Computed values

compound; symmetry; functional; remark; result
As4S3Sc4; No. 164; r²SCAN; -; total magnetic moment 0.00 μB per formula unit
Al2S3; R-3m; vdW-DF-cx; -; magnetic moment 0.00 μB per formula unit
O3W; No. 122; r2SCAN+rVV10; -; net magnetic moment 0.00 μB/formula unit
D03 Fe3Ge; -; DFT-LDA; -; net moment per formula unit 4.83 μB
Cl3CuK; No. 12; HSE; -; magnetic moment 0.00 μB/formula unit
Mg3VO4; P2/c; r2SCAN+U; -; net magnetic moment 0.00 μB per formula unit
Bi2CoO3(SO4); Pbcm; r2SCAN+U+rVV10; -; net moment per formula unit 0.00 μB
NiGa3O3; P-3m1; r²SCAN; -; magnetic moment per formula unit 0.00 μB
MnFe2Co4Pt2; P3m1; GGA-PBEsol; another spin order may be lower; magnetic moment 14.47 μB/formula unit
Cr3NiRh12; No. 123; r²SCAN; -; magnetic moment 0.00 μB/formula unit
Ga5La2O12Sc; No. 5; HSE; -; magnetic moment per formula unit 0.00 μB
Ba2CoMnO6; No. 123; PBE+U; another spin order may be lower; net magnetic moment per formula unit 6.84 μB